Simulation summary

r2SCAN+U shifted to the HSE06 gap run on Ba4CoTi2O10 (space group Cmce) finished: n(0) = 2.12, electronic dielectric constant = 4.49, 589 nm refractive index = 2.20, static electronic birefringence = 0.071, birefringence (λ = 589 nm) = 0.092, Abbe no. = 17
r2SCAN+rVV10 shifted to the HSE06 gap run on C14H9Cu2N5S2 (space group P-1) finished: n(0) = 2.08, electronic dielectric constant = 4.32, 589 nm refractive index = 2.28, static electronic birefringence = 0.632, birefringence (λ = 589 nm) = 0.884, direct absorption onset at α = 1 μm⁻¹ = 2.27 eV
r2SCAN+rVV10 shifted to the HSE06 gap run on Rb3SbSe4 (space group Pnma) finished: n(0) = 2.14, electronic dielectric constant = 4.58, 589 nm refractive index = 2.33, static electronic birefringence = 0.091, birefringence (λ = 589 nm) = 0.180, direct absorption onset at α = 1 μm⁻¹ = 2.63 eV
r2SCAN shifted to the HSE06 gap + spin-orbit coupling run on K3TaPo3Se (space group R3m) finished: n(0) = 2.51, electronic dielectric constant = 6.30, 589 nm refractive index = 2.74, static electronic birefringence = 0.220, birefringence (λ = 589 nm) = 0.120, direct absorption onset at α = 1 μm⁻¹ = 1.26 eV
r2SCAN shifted to the HSE06 gap + spin-orbit coupling run on Na2YNpO6 (space group P21/c) finished: n(0) = 2.02, electronic dielectric constant = 4.10, 589 nm refractive index = 2.10, static electronic birefringence = 0.004, birefringence (λ = 589 nm) = 0.003, Abbe no. = 15
r2SCAN shifted to the HSE06 gap + spin-orbit coupling run on KPa2O5F (space group P4/mmm) finished: n(0) = 1.83, electronic dielectric constant = 3.35, 589 nm refractive index = 1.86, static electronic birefringence = 0.132, birefringence (λ = 589 nm) = 0.142, Abbe no. = 35
r2SCAN shifted to the HSE06 gap + spin-orbit coupling run on Fr3Na2F5 (space group I4/mmm) finished: n(0) = 1.54, electronic dielectric constant = 2.38, 589 nm refractive index = 1.55, static electronic birefringence = 0.006, birefringence (λ = 589 nm) = 0.006, Abbe no. = 68
r2SCAN+rVV10 shifted to the HSE06 gap run on Cs2RbBiCl6 (space group P21/c) finished: n(0) = 1.74, electronic dielectric constant = 3.04, 589 nm refractive index = 1.78, static electronic birefringence = 0.012, birefringence (λ = 589 nm) = 0.013, Abbe no. = 26
r2SCAN shifted to the HSE06 gap run on Cu2InVS4 (space group Ama2) finished: n(0) = 2.73, electronic dielectric constant = 7.45, 589 nm refractive index = 3.31, static electronic birefringence = 0.053, birefringence (λ = 589 nm) = 0.030, direct absorption onset at α = 1 μm⁻¹ = 2.15 eV
r2SCAN+rVV10 shifted to the HSE06 gap run on Y2OCl3 (space group C2/m) finished: n(0) = 2.28, electronic dielectric constant = 5.20, static electronic birefringence = 0.162, birefringence (λ = 589 nm) = 1.040, direct absorption onset at α = 1 μm⁻¹ = 1.72 eV
r2SCAN shifted to the HSE06 gap run on Ag3Bi3SnS8 (space group R-3m) finished: n(0) = 3.42, electronic dielectric constant = 11.7, 589 nm refractive index = 4.24, static electronic birefringence = 0.280, birefringence (λ = 589 nm) = 0.475, direct absorption onset at α = 1 μm⁻¹ = 1.85 eV
r2SCAN shifted to the HSE06 gap run on TlPO4·H2O (space group P-1) finished: n(0) = 1.79, electronic dielectric constant = 3.20, 589 nm refractive index = 1.82, static electronic birefringence = 0.035, birefringence (λ = 589 nm) = 0.044, Abbe no. = 30
r2SCAN+rVV10 shifted to the HSE06 gap run on hydrazine borane (BN2H7) finished: n(0) = 1.58, electronic dielectric constant = 2.51, 589 nm refractive index = 1.60, static electronic birefringence = 0.046, birefringence (λ = 589 nm) = 0.049, Abbe no. = 60
r2SCAN shifted to the HSE06 gap run on RbAuF6 (space group R-3m) finished: n(0) = 1.66, electronic dielectric constant = 2.75, 589 nm refractive index = 1.69, static electronic birefringence = 0.030, birefringence (λ = 589 nm) = 0.033, Abbe no. = 30
r2SCAN+rVV10 shifted to the HSE06 gap run on KErSnI6 (space group P312) finished: n(0) = 2.13, electronic dielectric constant = 4.54, 589 nm refractive index = 2.26, static electronic birefringence = 0.070, birefringence (λ = 589 nm) = 0.103, Abbe no. = 11
r2SCAN+rVV10 shifted to the HSE06 gap run on NbIrSe4 (space group Cm) finished: n(0) = 3.85, electronic dielectric constant = 14.8, 589 nm refractive index = 4.08, static electronic birefringence = 0.987, birefringence (λ = 589 nm) = 0.554, direct absorption onset at α = 1 μm⁻¹ = 0.83 eV
r2SCAN shifted to the HSE06 gap run on RbCrS2 (space group R-3m) finished: n(0) = 2.45, electronic dielectric constant = 6.00, 589 nm refractive index = 2.66, static electronic birefringence = 0.221, birefringence (λ = 589 nm) = 0.315, direct absorption onset at α = 1 μm⁻¹ = 2.83 eV
r2SCAN shifted to the HSE06 gap run on Mg3ZnO4 (space group Pmmm) finished: n(0) = 1.77, electronic dielectric constant = 3.13, 589 nm refractive index = 1.79, static electronic birefringence = 0.013, birefringence (λ = 589 nm) = 0.014, Abbe no. = 55
r2SCAN shifted to the HSE06 gap run on Ca7RhN6 (space group Ibam) finished: n(0) = 2.82, electronic dielectric constant = 7.95, 589 nm refractive index = 2.60, static electronic birefringence = 0.660, birefringence (λ = 589 nm) = 0.689, direct absorption onset at α = 1 μm⁻¹ = 1.31 eV
r2SCAN shifted to the HSE06 gap run on Sr(HF2)2 (space group Fddd) finished: n(0) = 1.38, electronic dielectric constant = 1.91, 589 nm refractive index = 1.39, static electronic birefringence = 0.048, birefringence (λ = 589 nm) = 0.049, Abbe no. = 120
r2SCAN+rVV10 shifted to the HSE06 gap run on Tl2InSbBr6 (space group R3) finished: n(0) = 2.39, electronic dielectric constant = 5.73, 589 nm refractive index = 2.71, static electronic birefringence = 0.073, birefringence (λ = 589 nm) = 0.088, direct absorption onset at α = 1 μm⁻¹ = 2.46 eV
r2SCAN shifted to the HSE06 gap run on NaBS4O14 (space group P21/c) finished: n(0) = 1.52, electronic dielectric constant = 2.31, 589 nm refractive index = 1.53, static electronic birefringence = 0.016, birefringence (λ = 589 nm) = 0.016, Abbe no. = 79
r2SCAN shifted to the HSE06 gap run on BaGd2Sc2O7 (space group P42/mnm) finished: n(0) = 2.01, electronic dielectric constant = 4.05, 589 nm refractive index = 2.05, static electronic birefringence = 0.000, birefringence (λ = 589 nm) = 0.000, Abbe no. = 41
r2SCAN shifted to the HSE06 gap run on RbNaPuF6 (space group P-31c) finished: n(0) = 1.40, electronic dielectric constant = 1.97, 589 nm refractive index = 1.41, static electronic birefringence = 0.032, birefringence (λ = 589 nm) = 0.033, Abbe no. = 75